monoclinic Mn1 Na2 O6 Os1 [#14]; DFT (r2SCAN); conventional cell volume 204.4 Å³; number of formula units Z 2
orthorhombic Ge2 Nb1 [#62]; DFT (r2SCAN); conventional cell volume 204.2 Å³; number of atoms in the cell 12
orthorhombic Ag1 Co2 Cu4 In3 [#38]; DFT (r2SCAN); conventional cell volume (Z = 2) 308.9 Å³; volume per atom 15.45 Å³
monoclinic Ag1 Co2 Sb4 [#12]; hybrid DFT (HSE06); conventional cell volume (Z = 2) 278.0 Å³
tetragonal C3 Nb1 Ta1 Ti1 [#107]; DFT (PBEsol); conventional cell volume 128.0 Å³; number of formula units Z 2
hcp Ni [P63/mmc]; DFT (PBE); conventional cell volume (2 atoms) 21.80 Å³; volume per atom 10.90 Å³
tetragonal Ir1 Mo2 Si3 [#123]; DFT-LDA; conventional cell volume 79.75 Å³; number of formula units Z 1
tetragonal Bi1 Cu2 Mg2 Sb1 [#115]; DFT (PBEsol); conventional cell volume (12 atoms) 244.1 Å³
LiAlCl4 [I-4]; SG4; conventional cell volume (12 atoms) 366.1 Å³
tetragonal Hf1 O8 Sn3 [#115]; SevenNet-l3i5+D3(BJ) (machine-learned potential); conventional cell volume (Z = 1) 167.9 Å³
monoclinic Pb3 S2 Se4 Zn3 [#8]; MACE-MPA-0 (machine-learned potential); conventional cell volume 705.5 Å³; number of formula units Z 2; volume per atom 29.40 Å³
rhombohedral Al1 Cd1 S1 Sb1 [#160]; PET-OMAD-S (machine-learned potential); conventional cell volume (hexagonal axes) 321.1 Å³; number of formula units Z 3
monoclinic Ga5 Ir2 Sr5 [#12]; DFT (r2SCAN); conventional cell volume 663.4 Å³; number of formula units Z 2; volume per atom 27.64 Å³
Sr2CaB6O12 [R-3]; MACE-MPA-0 (machine-learned potential); conventional cell volume (hexagonal axes, 63 atoms) 765.9 Å³
SnTe3 [P4/nmm]; PET-OMAD-S (machine-learned potential); conventional cell volume (8 atoms) 247.4 Å³
tetragonal B2 Ta3 [#127]; DFT (PBE); conventional cell volume 127.1 Å³; number of atoms in the cell 10